Simulation summary

CaCu₆O₈ (Fm3̄m, #225) | DFT-r2SCAN | Ca phonon band center: 275 cm-1 | Cu phonon band center: 233 cm-1 | O phonon band center: 444 cm-1
Ag₂ZnF₈ (P2₁/c, #14) | DFT-r2SCAN | Ag phonon band center: 198 cm-1 | Zn phonon band center: 183 cm-1 | F phonon band center: 295 cm-1
C₈H₄MnO₄ (P2/c, #13) | r2SCAN+rVV10 | Mn phonon band center: 193 cm-1 | H phonon band center: 1660 cm-1 | C phonon band center: 886 cm-1 | O phonon band center: 507 cm-1